{"compound": "cubic PtSiS", "space_group": "P2₁3", "method": "HSE06 hybrid DFT", "volume of the unit cell [Å³]": 192.7, "number of formula units Z": 4, "volume per atom [Å³]": 16.06}
{"compound": "tetragonal Cd₄SSe₂Te", "space_group": "P4/mmm", "method": "OFR2", "unit-cell volume [Å³]": 184.7, "number of formula units Z": 1}
{"compound": "monoclinic Ca₂ReO₅CN", "space_group": "Pm", "method": "r2SCAN+rVV10", "conventional cell volume [Å³]": 159.3, "number of atoms in the cell": 10}
{"compound": "monoclinic SnAl₃Ca₂", "space_group": "Cm", "method": "r2SCAN meta-GGA", "unit cell volume [Å³]": 285.4, "number of atoms in the cell": 12, "volume per atom [Å³]": 23.78}
{"compound": "CsCl-type ZnSc", "method": "DFT (PBE)", "unit cell volume [Å³]": 37.64, "number of formula units Z": 1}
{"compound": "Ag5Al4", "space_group": "I4/mmm", "method": "r2SCAN meta-GGA", "unit cell volume (18 atoms) [Å³]": 295.3}
{"compound": "orthorhombic ordered W₀.₂₅Mo₀.₇₅Te₂", "space_group": "Imm2", "method": "rev-vdW-DF2", "unit cell volume [Å³]": 609.0, "number of atoms in the cell": 24, "volume per atom [Å³]": 25.37}
{"compound": "orthorhombic PtMo", "space_group": "Pmma", "method": "DFT-LDA", "volume of the unit cell [Å³]": 58.41, "number of formula units Z": 2}
{"compound": "monoclinic V₄K₂O₉", "space_group": "C2/m", "method": "PBE+U", "cell volume V [Å³]": 813.6, "number of atoms in the cell": 60}
{"compound": "orthorhombic Sn₈CuAu", "space_group": "C222", "method": "vdW-DF-cx", "unit cell volume [Å³]": 500.5, "number of atoms in the cell": 20}
{"compound": "trigonal ordered Cd₀.₅Hg₀.₅Be₂S₃", "space_group": "P3m1", "method": "r2SCANh", "cell volume V (12 atoms) [Å³]": 212.6}
{"compound": "orthorhombic TiAuAgCs₂S₄", "space_group": "C222", "method": "PET-MAD-S 1.6 (machine-learned potential)", "cell volume V (18 atoms) [Å³]": 499.2, "volume per atom [Å³]": 27.74}
{"compound": "hexagonal Rh₃Sb", "space_group": "P6₃/mmc", "method": "r2SCAN meta-GGA", "cell volume [Å³]": 121.2, "number of atoms in the cell": 8}
{"compound": "trigonal Ta₂Mg₄O₉", "space_group": "P321", "method": "SevenNet-l3i5 (machine-learned potential)", "volume of the conventional unit cell (30 atoms) [Å³]": 345.1}
{"compound": "CuC2N2O2", "space_group": "P-1", "method": "HSE06+D3(BJ)", "remark": "not the ground state", "unit-cell volume (Z = 1) [Å³]": 90.55}
{"compound": "cubic Ru₂ZrSc", "space_group": "Fm-3m", "method": "r2SCAN meta-GGA", "cell volume (16 atoms) [Å³]": 267.9, "volume per atom [Å³]": 16.75}
{"compound": "monoclinic SnGa₂GeO₇", "space_group": "Cm", "method": "DFT (PBEsol)", "conventional cell volume [Å³]": 267.1, "number of formula units Z": 2, "volume per atom [Å³]": 12.14}
{"compound": "orthorhombic Pd₄Pr₃Ge₄", "space_group": "Immm", "method": "r2SCAN meta-GGA", "unit cell volume (22 atoms) [Å³]": 442.2}
{"compound": "hexagonal Zr₂CTe", "space_group": "P6₃/mmc", "method": "r2SCAN meta-GGA", "unit cell volume (Z = 2) [Å³]": 145.9}
{"compound": "monoclinic Zr₃GeO₈", "space_group": "C2/m", "method": "rigid-ion Morse (force field)", "cell volume (24 atoms) [Å³]": 285.7}
{"compound": "trigonal Zn₄SSeTe₂", "space_group": "P3m1", "method": "DFT (PBEsol)", "unit cell volume [Å³]": 193.9, "number of formula units Z": 1}
{"compound": "Zn7HgSe6Te2", "space_group": "Amm2", "method": "PET-OMAD-S (machine-learned potential)", "unit cell volume (32 atoms) [Å³]": 782.5}
{"compound": "monoclinic Ta₂ZrGe₂Si₄", "space_group": "C2", "method": "DFT (PBE)", "volume of the conventional unit cell (18 atoms) [Å³]": 284.8}
{"compound": "tetragonal Ta₂O₅", "space_group": "I4/mmm", "method": "PET-OMAD-S (machine-learned potential)", "volume of the unit cell (14 atoms) [Å³]": 263.5}
{"compound": "tetragonal NbMnNaO₄", "space_group": "P4₃22", "method": "PBE+U", "volume of the unit cell (28 atoms) [Å³]": 368.8}
{"compound": "rhombohedral Ca₂SeI₂", "space_group": "R-3m", "method": "HSE06+D3", "cell volume V (hexagonal axes) [Å³]": 483.6, "number of atoms in the cell": 15}
{"compound": "tetragonal AgPt₆Fe", "space_group": "P4/mmm", "method": "SevenNet-l3i5 (machine-learned potential)", "unit-cell volume (8 atoms) [Å³]": 123.0}
{"compound": "triclinic NbCu₃O₄", "space_group": "P-1", "method": "r2SCAN meta-GGA", "unit cell volume [Å³]": 420.8, "number of formula units Z": 4, "volume per atom [Å³]": 13.15}
{"compound": "tetragonal Ga₃P₂As", "space_group": "P-4m2", "method": "DFT (PBEsol)", "unit cell volume (12 atoms) [Å³]": 250.9, "volume per atom [Å³]": 20.91}
{"compound": "tetragonal LiCaAs", "space_group": "I4/mmm", "method": "PET-OMAD-S (machine-learned potential)", "volume of the conventional unit cell [Å³]": 253.0, "number of atoms in the cell": 12}
{"compound": "HfCr2SiC4", "space_group": "P3m1", "method": "AM05", "unit cell volume (8 atoms) [Å³]": 90.26, "volume per atom [Å³]": 11.28}
{"compound": "PtSnO4", "space_group": "P2/m", "method": "r2SCAN meta-GGA", "cell volume V [Å³]": 68.94, "number of formula units Z": 1}